Calculated properties

cubic CuRhV₆ (Pm3̄, #200) was studied in DFT-r2SCAN, where its shear modulus equals 97.4 GPa, its Young's modulus equals 254 GPa, its Poisson ratio equals 0.30, its density equals 7.50 g/cm³, its hydrostatic bulk modulus equals 215 GPa and its universal anisotropy index equals 0.36.
Within DFT-r2SCAN, the tetragonal BeTa₂ (100) surface (I4/mcm, #140) is found to have a surface energy of 3.00 J/m2.
Within DFT-PBEsol, hexagonal Ag₄AuZr (P6/mmm, #191) is found to have a formation energy of -0.05 eV/atom.
orthorhombic V₂B₃ (010) deposited on monoclinic Ag₂SiS₃ (001) was studied in r2SCAN+rVV10 (remark: this method failed a lab check: work of separation), where its work of separation equals 2.20 J/m².
a cubic LaZn (111)/orthorhombic germanium selenide (100) Schottky contact was studied in r2SCAN+rVV10 with HSE06 band edges (remark: this method failed a lab check: a barrier's change between two metals on one substrate), where its electron barrier equals 0.102 eV and its hole barrier equals 1.23 eV.
orthorhombic MnLuFrSe₃ (Cmcm, #63) was studied in r2SCAN+rVV10, where its formation energy equals -1.63 eV/atom.
Within DFT-r2SCAN, hexagonal MnTi₆Sb₂ (P6̄2m, #189) is found to have a states at Fermi level with spin-orbit coupling of 0.70 per eV per atom.
KLa2Ga3Ge5As4O2 (P2/m) was studied in DFT-HSE06, where its calculated band gap equals 0.60 eV.